First-principles data

1. rhombohedral Zn3Hg2SSe4 (R3m, #160): Stillinger-Weber (force field) unit cell volume (hexagonal axes) 727.9 Å³, number of atoms in the cell 30
2. tetragonal AgGaTe2 (silver gallium telluride) (I-42d, #122): BLYP+D4 unit cell volume (16 atoms) 487.9 Å³
3. trigonal Zn5BeSe6 (P3m1, #156): PBEsol unit cell volume (12 atoms) 257.6 Å³, volume per atom 21.46 Å³
4. CBrN (Imm2): r²SCAN+D4 unit cell volume (Z = 2) 146.3 Å³
5. tetragonal GaCo2Nb2Sb (I-42d, #122): HSE06 unit cell volume (24 atoms) 384.8 Å³
6. hexagonal Zr4TlTe5 (P-6m2, #187): r²SCAN+rVV10 unit cell volume (10 atoms) 259.6 Å³
7. tetragonal AlNiRuNb (P4mm, #99): PBEsol unit cell volume (Z = 1) 54.90 Å³
8. Pb3SnO (Pm-3m): HSE06 unit cell volume (Z = 1) 127.7 Å³
9. orthorhombic ZnCdSSe (Pmm2, #25): PBE unit cell volume 98.74 Å³, number of atoms in the cell 4
10. triclinic In4Pt7Pd (P-1, #2): SevenNet-0 (machine-learned potential) unit cell volume (12 atoms) 206.9 Å³
11. AgAuSnTiTe4 (C2): r²SCAN+D3(BJ) unit cell volume (16 atoms) 517.6 Å³, volume per atom 32.35 Å³
12. CeTi2O6 (P-31m): HSE06 unit cell volume (Z = 1) 107.5 Å³
13. monoclinic Cu2In3Ca2 (C2/m, #12): PBEsol unit cell volume (14 atoms) 304.2 Å³
14. triclinic Si6CSn4Ge (P1, #1): HSE06 unit cell volume 268.0 Å³, number of formula units Z 1
15. ScGaO3 (R-3): PBEsol unit cell volume (hexagonal axes) 343.3 Å³, number of atoms in the cell 30
16. tetragonal InCuRh2B (P4/mmm, #123): PBEsol unit cell volume (5 atoms) 66.52 Å³
17. NbMo2Pt (Ama2): PBEsol unit cell volume 252.5 Å³, number of atoms in the cell 16
18. orthorhombic Zr2P2TeSe (Imm2, #44): MS-B86bl unit cell volume (12 atoms) 244.5 Å³
19. Au5Ge2Bi2 (C2/m): r²SCAN unit cell volume (18 atoms) 429.1 Å³
20. orthorhombic VHfSiGe (Pmm2, #25): MACE-MPA-0 (machine-learned potential) (remark: doubtful: it relaxed to a cell whose proportions differ from the given one's by over 8%) unit cell volume (4 atoms) 66.06 Å³
21. trigonal PdCs2F6 (P-3m1, #164): r²SCAN+D3(BJ)-ATM unit cell volume (9 atoms) 163.9 Å³
22. orthorhombic CdAuCsSe2 (Cmme, #67): WC unit cell volume 597.8 Å³, number of formula units Z 4
23. hexagonal CuInS2 (copper indium sulfide) (P63/mmc, #194): r²SCAN+D4 unit cell volume 179.9 Å³, number of formula units Z 2
24. cubic Ir3Fe (Pm-3m, #221): PBEsol (remark: not the ground state; doubtful) unit cell volume (4 atoms) 52.45 Å³
25. monoclinic CsLi2S3H3 (P21/m, #11): r²SCAN unit cell volume (Z = 2) 353.0 Å³
26. Ba4SnSiO8 (Pm): r²SCAN+D3(BJ)-ATM unit cell volume 256.1 Å³, number of formula units Z 1, volume per atom 18.29 Å³
27. paratellurite (tellurium dioxide): r²SCANh unit cell volume (12 atoms) 179.5 Å³
28. MgSn4N5 (Immm): PBEsol unit cell volume (Z = 2) 263.2 Å³
29. tetragonal CdFe6Ta (P4/mmm, #123): PET-OMat-S (machine-learned potential) unit cell volume (Z = 1) 106.7 Å³
30. rock-salt MgSe (Fm-3m): PBE unit cell volume (Z = 4) 171.5 Å³
31. InGa4As3NSb (Cm): PET-OMAD-S (machine-learned potential) unit cell volume (20 atoms) 439.2 Å³
32. CsCN (Pmmn): r²SCAN+D3(BJ)-ATM unit cell volume (Z = 2) 185.5 Å³, volume per atom 30.92 Å³